Ge1 Sn1 (F-43m) by DFT-r2SCAN → volume of the conventional unit cell 230.0 Å³, number of formula units Z 4, volume per atom 28.75 Å³
trigonal barium disilicide by DFT-r2SCAN → volume of the conventional unit cell 76.53 Å³, number of formula units Z 1, volume per atom 25.51 Å³
Ag3 Cu1 In4 Te8 (R3m) by DFT-PBEsol → volume of the conventional unit cell (hexagonal axes, 48 atoms) 1541 Å³
Co2 Os1 Sc12 Si2 Sn1 (Immm) by DFT-r2SCAN → volume of the conventional unit cell (36 atoms) 723.2 Å³